DFT results

Within r2SCAN+D4, a neutral Te vacancy in BiSb3Te3 (R-3m) (Te-rich) is found to have a defect formation energy of 1.61 eV.

Cu2InAlSe2S2 (C2) was studied in DFT (r2SCAN), where its energy above hull equals 45 meV/atom, its cohesive energy equals 3.81 eV/atom and its density equals 4.78 g/cm³.

Within DFT (r2SCAN), a (211) slab of A15 Ta3Au (Ta termination above TaAu) is found to have a tensile surface stress averaged over directions of 2.0 N/m.

Ce2TaMoN6 (P21/c) was studied in DFT (r2SCAN), where its states at the Fermi level per eV per atom of its element (Ce 5d) equals 0.053, its states at the Fermi level per eV per atom of its element (Ce 4f) equals 1.15, its states at the Fermi level per eV per atom of its element (Ta 5d) equals 0.28, its states at the Fermi level per eV per atom of its element (Mo 4d) equals 0.82 and its states at the Fermi level per eV per atom of its element (N 2p) equals 0.075.

TiNbVBi (I4/mmm) (-1% biaxial strain in the (100) plane) was studied in DFT (r2SCAN), where its density of states within about 0.2 eV of the Fermi level equals 0.717 states/eV per atom, its energy relative to the unstrained cell equals 3.053 meV/atom and its mean in-plane stress, positive in tension equals -2.689 GPa.

Ca3ScAl8 (R3m) was studied in DFT (r2SCAN), where its volume equals 20.3 Å³ per atom.

AuIrF6 (P-1) was studied in DFT (r2SCAN), where its nearest neighbours (Ir–F) equals 1.90 Å and its nearest neighbours (Au–F) equals 2.16 Å.

Within r2SCAN+rVV10, Rb6VP4 (P63mc) is found to have a volume of 34.4 Å³ per atom.

TmCoBr (P-3m1) was studied in r2SCAN+rVV10 (remark: 4f levels left out), where its exfoliation energy equals 14.7 meV/Å², its depth of a free layer's highest filled level below the vacuum's equals 4.34 eV, its computed excess of a free layer's band gap over the crystal's equals 0.00 eV and its step in the vacuum level across a free layer equals 0.00 eV.

Within DFT (r2SCAN), LaAgSn (P63mc) (remark: metallic, and in good metals electrons carry most of the heat) is found to have a bulk over shear modulus of 1.79, a longitudinal sound speed of 3.91 km/s, a transverse sound speed of 2.21 km/s, a mean sound speed of 2.46 km/s, a Debye temperature of 245 K and a minimum lattice thermal conductivity of 0.52 W/(m K).

The (11-20) surface of BaAgZn2 (R3m) (11.2 Å film) was studied in r2SCAN+SOC, where its density of states within about 0.2 eV of the Fermi level equals 0.658 states/eV per atom.

Within r2SCAN+rVV10, Rb3Ce3HfS8 (R-3m) is found to have a hole mass (in the ab plane) of 48 m_e.